Computed values

* AlGa₃In₂As₆ (Cm, #8): MACE-MPA-0+D3(BJ) (machine-learned potential) cell volume (Z = 2) 593.8 Å³
* Mo₂KP₂ (I4/mmm, #139): GGA-PBE cell volume (Z = 2) 213.1 Å³
* SnZrGeSiO₈ (Pm, #6): r²SCAN cell volume (12 atoms) 125.8 Å³
* niobium diselenide (R-3m, #166): HSE06+D3(BJ) cell volume (hexagonal axes, Z = 6) 363.6 Å³, volume per atom 20.20 Å³
* BiZrMg (P4/nmm, #129): PET-OMAD-S (machine-learned potential) cell volume 144.5 Å³, number of atoms in the cell 6
* disilicon dinitride oxide (Imm2, #44): MACE-MPA-0 (machine-learned potential) cell volume 124.7 Å³, number of formula units Z 2, volume per atom 12.47 Å³
* V₃TaO₁₀ (P1, #1): GGA-PBEsol cell volume (Z = 1) 149.7 Å³, volume per atom 10.69 Å³
* Pd3Co2CuIn6 (R-3): SevenNet-l3i5 (machine-learned potential) cell volume (hexagonal axes) 711.6 Å³, number of atoms in the cell 36, volume per atom 19.77 Å³